compound, space group, theory, result
K₄Os₂O₉, C2, r2SCAN, magnetic moment 0.00 μB per formula unit
Sr₃Pd₂As₃, Cmcm, r2SCAN, total magnetic moment per formula unit 0.00 μB